At the r2SCAN meta-GGA level, ordered Ba0.75Sr0.25O [Pm-3m] shows a shear modulus G of 41 GPa and an E-modulus of 105 GPa.

According to r²SCAN+rVV10, Ga2BaSe4 [I422] (T/K = 600) has a percentage ratio of third-order to harmonic forces under classical thermal sampling of 27, a four-phonon share of heat-carrying phonon scattering in per cent of 16 and a coherence contribution to lattice thermal conductivity in percent of 9.